DFT results

| Formula | Space group | Theory | Result |
|---|---|---|---|
| Y4GeBiTe2 | P2/m | PBEsol | unit cell volume 223.8 Å³; number of atoms in the cell 8 |
| Cu2HgSiSSe3 | Cm | r2SCAN | unit cell volume (16 atoms) 346.8 Å³ |
| Pt2CuAl2 | P3m1 | MS-PBEl | unit cell volume (5 atoms) 77.83 Å³ |
| HfZr2CN2 | I4/mmm | PET-OMAD-S (machine-learned potential) | unit cell volume 143.3 Å³; number of formula units Z 2 |
| Na2CdCl4 | Cmmm | PBEsol+D3(BJ) | unit cell volume 325.7 Å³; number of formula units Z 2 |
| PtNiCo2 | P4mm | PET-OMat-S (machine-learned potential) | unit cell volume (4 atoms) 49.00 Å³ |
| B1 RbH | - | PBE | unit cell volume 221.6 Å³; number of atoms in the cell 8 |
| CdCl2 | R-3m | PET-OMat-S+D3(BJ) (machine-learned potential) | unit cell volume (hexagonal axes) 226.8 Å³; number of atoms in the cell 9; volume per atom 25.20 Å³ |